Simulation summary

formula & space group & method & result \\
\hline
Cs$_{2}$BiCu$_{3}$S$_{4}$ & P2$_{1}$/m, no. 11 & r2SCANh & unit cell volume (20 atoms) 532.4 Å³ \\
Zr2NbCo & I-42m & DFT-PBE & unit cell volume 590.4 Å³; number of formula units Z 8; volume per atom 18.45 Å³ \\